Computed values

8H-carborundum, biaxial ε$_{∥}$ = +0.5%, (0001) plane / DFT-r2SCAN / strain normal to the (0001) plane -0.084 %
YAl2 in P6/mmm, +2% biaxial strain in the (0001) plane / DFT-r2SCAN / strain normal to the (0001) plane -2.359 %
trigonal CdZnSeTe in P3m1, biaxial ε$_{∥}$ = -3%, (0001) plane / DFT-HSE06 / strain normal to the (0001) plane 2.016 %
hexagonal Ti$_{4}$GaSn in P$\bar{6}$m2, biaxial ε$_{∥}$ = +1%, (0001) plane / DFT-r2SCAN / strain normal to the (0001) plane -0.452 %
Cd2Sc3InO8 in R-3m, -3.6% biaxial strain in the (0001) plane / DFT-r2SCAN / strain normal to the (0001) plane 2.971 %